According to r²SCAN, the Nb-Mo-Ru compound Nb5MoRu2 (space group I4/mmm) has a plasma energy ħω_p of 5.10 eV, an rms electron group velocity at E_F of 5.33 ×10⁵ m/s, a ρ·λ of 11.5 ×10⁻¹⁶ Ω m², a plasma frequency along the direction where it is lowest of 5.07 eV, a ħω_p (max) of 5.17 eV and a ρ_0λ along the best axis of 11.2 ×10⁻¹⁶ Ω m².